Simulation summary

At the PET-MAD-S 1.6 (machine-learned potential) level, monoclinic HgAu₂SiSe₃Te (space group Cm, no. 8) (remark: doubtful: it relaxed to a cell whose proportions differ from the given one's by over 8%) shows a unit cell volume of 428.3 Å³, a number of atoms in the cell of 16 and a volume per atom of 26.77 Å³.
At the r²SCAN level, TmSF (space group P63/mmc) shows a cell volume of 224.3 Å³, a number of atoms in the cell of 12 and a volume per atom of 18.69 Å³.
According to r²SCAN, tetragonal BaSe₂S (space group P4̄2₁m, no. 113) has a unit cell volume (8 atoms) of 225.2 Å³ and a volume per atom of 28.15 Å³.
At the GGA-PBEsol level, monoclinic Hg₃Cd₃SSe₅ (space group Cm, no. 8) shows a conventional cell volume of 670.5 Å³ and a number of formula units Z of 2.